Compound  Symmetry  Method  Result
C10H12N2O11S2U  P-1  r2SCAN+rVV10  number of 2p electrons per nitrogen atom in filled states 3.5; occupied N 2p band center relative to the valence band maximum -6.31 eV; number of 1s electrons per hydrogen atom in filled states 0.6; occupied H 1s band center relative to the valence band maximum -6.03 eV; number of 6d electrons per uranium atom in filled states 1.7; occupied U 6d band center relative to the valence band maximum -3.75 eV
C19H17BrO2  P2_1  r2SCAN+rVV10  number of 2p electrons per carbon atom in filled states 2.8; occupied C 2p band center relative to the valence band maximum -4.35 eV; number of 1s electrons per hydrogen atom in filled states 0.7; occupied H 1s band center relative to the valence band maximum -4.95 eV; number of 2p electrons per oxygen atom in filled states 4.5; occupied O 2p band center relative to the valence band maximum -3.57 eV